Calculated properties

Crystal & System & Method & Bilayer E$_{bind}$ per unit area [J m⁻²] \\
\hline
HSe$_{2}$V & nanosheet, two layers, turned 180°, Se over H & r2SCAN+D3(BJ) & 0.416 \\
S$_{2}$Si & nanosheet, two layers, parallel, S over S & r2SCAN+D4 & 0.155 \\